Computed values

Calculations on Al5P3Se3 in Pmm2 with r²SCAN yield a bulk over shear modulus of 1.75, a longitudinal sound speed of 5.86 km/s, a transverse sound speed of 3.34 km/s, a mean sound speed of 3.71 km/s, a Debye temperature of 391 K and a minimum lattice thermal conductivity of 0.87 W/(m K).